First-principles data

We ran r2SCAN+U on norbergite-type Fe3BO6 and found that its unit cell volume (40 atoms) is 384.8 Å³.